We ran DD-r2SCANH on beta-bismuth orthoarsenate and found that its calculated lowest direct bandgap is 5.269 eV.

We ran HSE06 on MgCu₂SiSe₄ (space group #31) (uniaxial strain ∥ [010]: -1%) and found that its calculated lowest direct bandgap is 2.164 eV.

We ran r2SCAN+rVV10 on LiO₂Cl (space group #63) and found that its calculated lowest direct bandgap is 3.595 eV.

When K₂Cd₂SnTe₄ (space group #12) is calculated with PBE0, the calculated lowest direct bandgap is 2.399 eV.

We ran r2SCAN on MgAg₂SiSe₄ (space group #82) and found that its calculated lowest direct bandgap is 1.702 eV.

When PbBi₂HfO₆ (space group #146) is calculated with HSE06, the calculated lowest direct bandgap is 3.598 eV.

When ordered Sn₂PbS₀.₅Te₂.₅ (space group #156) (under uniaxial strain of +3% in the [11-20] direction, other dimensions fixed) is calculated with HSE06, the calculated lowest direct bandgap is 0.621 eV.

We ran LDA on thortveitite-type indium pyrosilicate (uniaxial strain ∥ [001]: -1.6%) and found that its calculated lowest direct bandgap is 2.788 eV.

We ran rVV10 on Sr₂AgSb (space group #166) and found that its calculated lowest direct bandgap is 0.196 eV.

We ran RS-DDH on CsRbTe (space group #216) and found that its calculated lowest direct bandgap is 3.739 eV.

When smithsonite (zinc(II) carbonate) ((11-20)-plane biaxial strain: -2%) is calculated with HSE06, the calculated lowest direct bandgap is 6.844 eV.

We ran GLLB-SC on ordered Mg₀.₅Cd₀.₅S₀.₅Te₀.₅ (space group #160) ((0001)-plane biaxial strain: +1%) and found that its calculated lowest direct bandgap is 2.168 eV.